1. hexagonal BaSi4O9 [P-6c2], Ba monovacancy (V(Ba)): r2SCAN with HSE06 band edges (remark: further charges may be stable) emission width at 300 K (electron capture at charge -1) 0.88 eV
2. MgSe2O5 [Pbcn], O vacancy, site 8d at 0.19 0.21 0.16: r2SCAN with HSE06 band edges (remark: further charges may be stable) emission width at 300 K (electron capture at charge +1) 0.59 eV
3. monoclinic Y2(CN2)3 [C2/m], interstitial Cu (Cu(i)): r2SCAN with HSE06 band edges emission width at 300 K (hole capture at charge 0) 0.46 eV
4. wollastonite-1A (CaSiO3), C atom occupying an O lattice site (C(O)), 2i Wyckoff site with reduced coordinates (0.27, 0.32, 0.28): r2SCAN with HSE06 band edges emission width at 300 K (hole capture at charge -1) 0.74 eV